First-principles data

Compound  Space group  Theory  Unscreened plasma frequency [eV]  v_F,rms [×10⁵ m/s]  Electrical resistivity times electron MFP [×10⁻¹⁶ Ω m²]  Minimum unscreened plasma frequency [eV]  ω_p,max [eV]  Figure of merit ρλ along the optimal transport axis [×10⁻¹⁶ Ω m²]
CuGa₂Rh₃  P-3m1, no. 164  r2SCAN  5.43  5.79  10.5  4.56  5.81  9.54